{"compound": "B2 NpAs", "method": "GGA-PBEsol", "unit cell volume [Å³]": 40.45, "number of atoms in the cell": 2, "volume per atom [Å³]": 20.23}
{"compound": "Cr2GaC", "space_group": "P63/mmc", "method": "r²SCAN", "unit cell volume (8 atoms) [Å³]": 94.88}